Ba3In2Si3 (space group Cmcm) by r²SCAN (remark: metallic, and in good metals electrons carry most of the heat) → B/G ratio 1.55, vl 3.56 km/s, sound velocity vT (shear mode) 2.10 km/s, vm 2.32 km/s, Debye temperature 222 K, minimum phonon thermal conductivity 0.44 W/(m·K)
MgRuTaO6 (space group P42nm) by r²SCAN → B/G ratio 2.08, vl 6.92 km/s, sound velocity vT (shear mode) 3.75 km/s, vm 4.18 km/s, Debye temperature 559 K, minimum phonon thermal conductivity 1.6 W/(m·K)
barium yttrium zinc oxide (BaY2ZnO5) (space group Pnma) by r²SCAN → B/G ratio 2.03, vl 6.10 km/s, sound velocity vT (shear mode) 3.32 km/s, vm 3.71 km/s, Debye temperature 460 K, minimum phonon thermal conductivity 1.2 W/(m·K)
Sr-In-Sn compound Sr2InSn2 (space group C2/m) by r²SCAN (remark: metallic, and in good metals electrons carry most of the heat) → B/G ratio 2.17, vl 3.32 km/s, sound velocity vT (shear mode) 1.77 km/s, vm 1.98 km/s, Debye temperature 185 K, minimum phonon thermal conductivity 0.38 W/(m·K)
ordered Hf2Sn0.5Si0.5 (space group P4/mcc) by r²SCAN (remark: metallic, and in good metals electrons carry most of the heat) → B/G ratio 1.52, vl 4.62 km/s, sound velocity vT (shear mode) 2.74 km/s, vm 3.03 km/s, Debye temperature 331 K, minimum phonon thermal conductivity 0.76 W/(m·K)
Ca-Fe-Al compound CaFe6Al6 (space group Immm) by r²SCAN (remark: metallic, and in good metals electrons carry most of the heat) → B/G ratio 1.43, vl 6.78 km/s, sound velocity vT (shear mode) 4.08 km/s, vm 4.51 km/s, Debye temperature 554 K, minimum phonon thermal conductivity 1.4 W/(m·K)
V-Pt-Al compound V6PtAl (space group Pm-3) by r²SCAN (remark: metallic, and in good metals electrons carry most of the heat) → B/G ratio 1.74, vl 6.25 km/s, sound velocity vT (shear mode) 3.57 km/s, vm 3.96 km/s, Debye temperature 494 K, minimum phonon thermal conductivity 1.3 W/(m·K)
PdAu2Sn4 (space group C2/m) by r²SCAN (remark: metallic, and in good metals electrons carry most of the heat) → B/G ratio 2.90, vl 3.42 km/s, sound velocity vT (shear mode) 1.66 km/s, vm 1.87 km/s, Debye temperature 195 K, minimum phonon thermal conductivity 0.46 W/(m·K)
ordered Cs0.5Na0.5C (space group Pbcm) by r²SCAN → B/G ratio 2.57, vl 3.30 km/s, sound velocity vT (shear mode) 1.67 km/s, vm 1.87 km/s, Debye temperature 195 K, minimum phonon thermal conductivity 0.45 W/(m·K)
cesium copper bromide (Cs3Cu2Br5) (space group Pnma) by r2SCAN+rVV10 → B/G ratio 2.15, vl 2.40 km/s, sound velocity vT (shear mode) 1.28 km/s, vm 1.43 km/s, Debye temperature 131 K, minimum phonon thermal conductivity 0.26 W/(m·K)
strontium chromium manganese phosphide (SrCrMnP2) (space group I-4m2) by r²SCAN (remark: metallic, and in good metals electrons carry most of the heat) → B/G ratio 1.66, vl 4.90 km/s, sound velocity vT (shear mode) 2.83 km/s, vm 3.15 km/s, Debye temperature 349 K, minimum phonon thermal conductivity 0.82 W/(m·K)
Na4PuMo4O16 (space group I41/a) by r²SCAN → B/G ratio 2.34, vl 4.11 km/s, sound velocity vT (shear mode) 2.15 km/s, vm 2.40 km/s, Debye temperature 290 K, minimum phonon thermal conductivity 0.77 W/(m·K)
LaN (lanthanum mononitride) (space group Pmmn) by r²SCAN → B/G ratio 2.76, vl 5.14 km/s, sound velocity vT (shear mode) 2.54 km/s, vm 2.85 km/s, Debye temperature 320 K, minimum phonon thermal conductivity 0.81 W/(m·K); vs measured: LaN (Fm-3m): Debye temperature 300 K (calorimetric)
C8H20N6O4S2 (space group P-1) by r2SCAN+rVV10 → B/G ratio 1.86, vl 4.49 km/s, sound velocity vT (shear mode) 2.51 km/s, vm 2.80 km/s, Debye temperature 403 K, minimum phonon thermal conductivity 1.2 W/(m·K)
calcium lanthanum telluride (CaLa3Te4) (space group Cmmm) by r2SCAN+rVV10 (remark: metallic, and in good metals electrons carry most of the heat) → B/G ratio 2.02, vl 3.91 km/s, sound velocity vT (shear mode) 2.13 km/s, vm 2.38 km/s, Debye temperature 220 K, minimum phonon thermal conductivity 0.44 W/(m·K)
strontium calcium lanthanum telluride (Sr2Ca3LaTe6) (space group C2/m) by r2SCAN+rVV10 (remark: metallic, and in good metals electrons carry most of the heat) → B/G ratio 1.64, vl 3.96 km/s, sound velocity vT (shear mode) 2.30 km/s, vm 2.55 km/s, Debye temperature 235 K, minimum phonon thermal conductivity 0.46 W/(m·K)